Simulation summary

Fe3Rh2Ir3 [Pmmm] by r²SCAN -> first-neighbor distance r(Fe–Ir) 2.60 Å, first-neighbor distance r(Fe–Rh) 2.60 Å, first-neighbor distance r(Rh–Ir) 2.68 Å
CuTaF6 [I4/m] by r²SCAN -> first-neighbor distance r(Ta–F) 1.91 Å, first-neighbor distance r(Cu–F) 2.17 Å